First-principles data

formula; space group; case; method; result
CaSe₂O₅; Pbcn, No. 60; temp. 300 K; r2SCAN; "median group velocity v_g of the heat carriers 1.7 km s⁻¹; median lifetime of heat-carrying phonons 2.1 ps"
VBSe3; R-3; at 300 K; r2SCAN+rVV10; "median v_g of heat-carrying phonons along the κ_max direction 2.2 km s⁻¹; median lifetime of heat-carrying phonons along the direction of highest thermal conductivity 11 ps"
gamma′-GaSe; R-3m; at 300 K; r2SCAN+rVV10; "median v_g of heat-carrying phonons along the κ_max direction 1.8 km s⁻¹; median lifetime of heat-carrying phonons along the direction of highest thermal conductivity 46 ps"
Pt2IrO6; C2/m; at 600 K; r2SCAN+rVV10; "κ-weighted median phonon group velocity for transport along the least conductive direction 1.0 km s⁻¹; median relaxation time of heat-carrying phonons along the lowest-κ direction 28 ps"
KCr3Se3; P63/m; at 600 K; r2SCAN; "κ-weighted median phonon group velocity for transport along the least conductive direction 1.1 km s⁻¹; median relaxation time of heat-carrying phonons along the lowest-κ direction 7.9 ps"
mercury cadmium oxide (HgCdO₂); C2/m, No. 12; temp. 600 K; r2SCAN; "median v_g of heat-carrying phonons along the κ_max direction 2.3 km s⁻¹; median lifetime of heat-carrying phonons along the direction of highest thermal conductivity 13 ps"
SrGeTeO6; P312; at 300 K; r2SCAN; "κ-weighted median phonon group velocity for transport along the least conductive direction 1.9 km s⁻¹; median relaxation time of heat-carrying phonons along the lowest-κ direction 14 ps"
AgAsTeO6; P-31c; at 300 K; r2SCAN; "κ-weighted median phonon group velocity for transport along the least conductive direction 1.5 km s⁻¹; median relaxation time of heat-carrying phonons along the lowest-κ direction 6.6 ps"
TmCuB5O10; Ibam; at 300 K; r2SCAN; "median v_g of heat-carrying phonons along the κ_max direction 2.9 km s⁻¹; median lifetime of heat-carrying phonons along the direction of highest thermal conductivity 4.3 ps"
magnesium cobalt oxide (Mg₂Co₃O₈); P6₃mc, No. 186; temp. 300 K; r2SCAN+U; "median v_g of heat-carrying phonons along the κ_max direction 3.7 km s⁻¹; median lifetime of heat-carrying phonons along the direction of highest thermal conductivity 15 ps"
HoAsSe; Pnma, No. 62; temp. 600 K; r2SCAN; "median v_g of heat-carrying phonons along the κ_max direction 1.6 km s⁻¹; median lifetime of heat-carrying phonons along the direction of highest thermal conductivity 4.2 ps"
AcOBr; P4/nmm, No. 129; temp. 600 K; r2SCAN; "κ-weighted median phonon group velocity for transport along the least conductive direction 0.95 km s⁻¹; median relaxation time of heat-carrying phonons along the lowest-κ direction 6.1 ps"